When CaScIO6 in P-31c, trigonal is calculated with r²SCAN + SOC, the spin splitting of the valence band is 0.00 meV, the spin-splitting coefficient α_VB is 0.00 eV Å, the SOC-induced conduction-band spin splitting is 0.00 meV and the linear spin-splitting coefficient of the conduction band is 0.00 eV Å. When GaSbCl6 in P2_1/c, monoclinic is calculated with r²SCAN + SOC, the spin splitting of the valence band is 0.00 meV, the spin-splitting coefficient α_VB is 0.00 eV Å, the SOC-induced conduction-band spin splitting is 0.00 meV and the linear spin-splitting coefficient of the conduction band is 0.00 eV Å. We ran r²SCAN + SOC on Br2F5 in P-1, triclinic and found that its spin splitting of the valence band is 0.00 meV, its spin-splitting coefficient α_VB is 0.00 eV Å, its SOC-induced conduction-band spin splitting is 0.00 meV and its linear spin-splitting coefficient of the conduction band is 0.00 eV Å. When AgMg2NpO6 in R3, rhombohedral is calculated with r²SCAN + SOC, the spin splitting of the valence band is 100 meV and the SOC-induced conduction-band spin splitting is 37 meV. When NaAg2YBr6 in R3, rhombohedral is calculated with r²SCAN + SOC, the spin splitting of the valence band is 9 meV, the spin-splitting coefficient α_VB is 0.06 eV Å and the SOC-induced conduction-band spin splitting is 0.00 meV. When Ag2HgCl4 in I-4, tetragonal is calculated with r²SCAN + SOC, the spin splitting of the valence band is 0.00 meV, the SOC-induced conduction-band spin splitting is 0.00 meV and the linear spin-splitting coefficient of the conduction band is 0.09 eV Å. When C10H4I2O3 in P-1, triclinic is calculated with r²SCAN + SOC, the spin splitting of the valence band is 0.00 meV, the spin-splitting coefficient α_VB is 0.00 eV Å, the SOC-induced conduction-band spin splitting is 0.00 meV and the linear spin-splitting coefficient of the conduction band is 0.00 eV Å. When KYHg2F8 in Pmmm, orthorhombic is calculated with r²SCAN + SOC, the spin splitting of the valence band is 0.00 meV, the spin-splitting coefficient α_VB is 0.00 eV Å, the SOC-induced conduction-band spin splitting is 0.00 meV and the linear spin-splitting coefficient of the conduction band is 0.00 eV Å.